orthorhombic Y6GaSi2 in Immm / r²SCAN / unit cell volume 928.8 Å³ / number of atoms in the cell 36